DFT-r2SCAN run on PdPt5Ga2 (Pbam) finished: free-carrier plasma frequency = 3.90 eV, RMS Fermi velocity = 3.30 ×10⁵ m/s, electrical resistivity times electron MFP = 11.4 ×10⁻¹⁶ Ω m², ħω_p,min = 3.63 eV, ω_p,max = 4.15 eV, resistivity–mean free path product along the best axis = 10.2 ×10⁻¹⁶ Ω m²
r²SCAN+U run on orthorhombic MnTi2O5 (Cmcm, No. 63), at 300 K finished: κ_ph = 6.5 W/(m K), lattice contribution to thermal conductivity in the isotopically pure limit = 6.5 W/(m K), lattice contribution to the thermal conductivity with 100 nm grains = 4.6 W/(m K), lattice heat diffusivity = 2.5 mm²/s, constant-volume volumetric heat capacity ρc_v = 2.65 MJ/(m³ K), specific-heat-weighted anharmonic phonon linewidth in percent of frequency = 3.5
DFT-r2SCAN run on Eu2AuGe3 (Fmmm), (010) surface, ending in AuGe3 over 2 Eu and, on the other side, ending in 2 Eu over AuGe3 finished: mean E_surf = 1.15 J m⁻², half the trace of the mean surface stress tensor (tensile positive) = 0.2 N/m
r²SCAN+U+rVV10 run on orthorhombic CsFeCl4 (Pnma, No. 62) (remark: without LO-TO splitting) finished: highest Γ-point phonon frequency = 407 cm^-1